Computed values

formula & symmetry & system & method & result \\
\hline
Cd3SeS2 & Cmc21 & temperature: 300 & r2SCAN+rVV10 & lattice thermal conductivity κ_L in the c direction at 300 K from the phonon BTE with the r2SCAN functional 6.19 W m⁻¹ K⁻¹ \\
Nb2V4W5 & P-1 & - & DFT (r2SCAN) & unscreened free-carrier plasma energy ħω_p 5.48 eV; smallest eigenvalue of the unscreened plasma frequency tensor 5.08 eV; lowest plasmon frequency 10.74 eV; plasmonic figure of merit −ε′/ε″ at 633 nm 0.08; percentage of solar radiation absorbed by an opaque slab 35 %; T_lum (film thickness 10 nm) 18 % \\
P6222 NbSi2(0001) on Fm-3m Cu(100), fit 3 & - & - & r2SCAN+rVV10 & work per unit area to separate the interface into two free surfaces 3.19 J/m2; minimum atom–atom distance between film and substrate 2.31 Å; Φ(NbSi2) − Φ(Cu) -0.386 eV \\
Ag2Ga2GeO6 & C2/m, monoclinic & - & DFT (r2SCAN) & E_hull 53 meV atom⁻¹; E_coh 4.42 eV atom⁻¹; ρ_calc 6.26 g/cc \\
NaPbMnBr5 & C2/c, monoclinic & - & r2SCAN+U+rVV10 & m_e* (DOS) 4.7 mₑ; effective density of states at the conduction band edge at 300 K 2.6e+20 cm^-3; energy separation to the next conduction band of the same spin 0.14 eV; hole effective mass 2.1 mₑ; DOS effective mass m*_DOS (holes) 2.8 mₑ; VB effective density of states at 300 K 1.2e+20 cm^-3 \\
CsRb2PdF6 & P21/c, monoclinic & - & DFT (r2SCAN) & size of the Rb NMR quadrupolar coupling C_Q 13.9 MHz; highest zero-field quadrupole resonance frequency of the Rb nuclei 7.24 MHz \\
cubic niobium(III) nitride & - & - & DFT (r2SCAN) & magnetic moment 0.00 μB/atom \\
YZnIn & P63mc, hexagonal & - & DFT (r2SCAN) & 5p-projected electron count per In site in the occupied bands 2.9; occupied In 5p band centre relative to E_F -2.19 eV \\
cubic antiperovskite Sr3GeO & - & - & hybrid DFT (HSE06) & formation energy -1.45 eV atom⁻¹ \\
Mn2Nb3VO12 & Pc, monoclinic & - & hybrid DFT (HSE06) & size of the largest magnetic moment inside any manganese atomic sphere 4.19 Bohr magnetons; size of the largest magnetic moment inside any vanadium atomic sphere 0.15 Bohr magnetons \\
chalcopyrite lithium selenoindate & - & - & r2SCAN + spin-orbit coupling & valence-band spin-orbit splitting Δ_SO 0.38 eV; spin-orbit-induced spin splitting in the valence band 0.00 meV; valence-band spin-splitting constant 0.08 eV Å; spin splitting of the conduction band 0.00 meV \\
SrGa2P2 & P2/m, monoclinic & - & DFT (r2SCAN) & elastic stiffness constant C46 6.5 GPa \\